Calculated properties

half-Heusler ZrPtSn by PET-OMAD-S (machine-learned potential) → conventional cell volume (Z = 4) 254.1 Å³
rhombohedral LaH2Br (space group R-3m) by r²SCAN+rVV10 → cell volume V (hexagonal axes, 24 atoms) 445.7 Å³, volume per atom 18.57 Å³
hexagonal SrAg4Au (space group P-6m2) by DFT-PBEsol → unit cell volume (6 atoms) 124.6 Å³
orthorhombic LaRu2Ga (space group Cmcm) by DFT-PBEsol → cell volume V (Z = 4) 310.5 Å³
cubic ruthenium (space group Fm-3m) by DFT-PBE → unit cell volume (4 atoms) 55.25 Å³, volume per atom 13.81 Å³
monoclinic Pd5Sn (space group C2/m) by DFT-r2SCAN → unit-cell volume (Z = 2) 187.3 Å³, volume per atom 15.61 Å³
tetragonal Mg3S2Se (space group I-4m2) by DFT-PBEsol → unit cell volume (Z = 2) 284.1 Å³, volume per atom 23.68 Å³
hexagonal BaPb2Br3I3 (space group P-6) by DFT-PBEsol → volume of the unit cell 291.7 Å³, number of atoms in the cell 9, volume per atom 32.42 Å³